Cd8Pt [I4/mmm, No. 139] | r²SCAN | calculated band gap: 0.0 eV
BaBeN3U [P2_1/m, No. 11] | r²SCAN | calculated band gap: 0.8 eV
Ca3Cu2P4Zn2 [P-3m1, No. 164], -4.5% uniaxial deformation along [0001], cell otherwise fixed | LDA (remark: doubtful: the gap is so narrow that the bands may be crossed or inverted) | calculated band gap: 0.0 eV
MgO [Fm-3m] | r²SCAN | calculated band gap: 5.7 eV [expt.: band gap 7.6 eV]
BaY2Si3O10 [P21/m] | HSE06 | calculated band gap: 6.7 eV
BeCd4S2Te3 [R3m, No. 160] | r²SCAN | calculated band gap: 0.6 eV
La2O5RaZn [I4/mcm, No. 140] | HSE06 | calculated band gap: 4.7 eV
(11-20) AsGa3InSb3 surface [R3m, No. 160], 8.6 Å slab | LDA | calculated band gap: 0.8 eV
rutile osmium dioxide, [110]–[001] shear strain: +3.6% | HISS | calculated band gap: 0.0 eV
Re2BrCl7 [P2/c] | HSE06 | calculated band gap: 2.4 eV
Ba2ErCl7 [P21/c] | HSE06 (remark: 4f levels left out) | calculated band gap: 6.3 eV
C6H14N4O6 [P2_1/c, No. 14], (100) in-plane biaxial strain of +3% | r²SCANh | calculated band gap: 4.4 eV